DFT results

MnTiF6 (R-3) by BLYP (remark: other calculations of this phase find no net moment) => magnetic moment 5.00 μB/formula unit